[r2SCAN with HSE06 band edges] Ta3N5 (Cmcm), Co on Ta's site, site 4c at 0 0.2 0.25, in equilibrium with the phases into which the crystal would decompose (remark: further charges may be stable): formation energy for EF in the middle of the band gap = 4.56 eV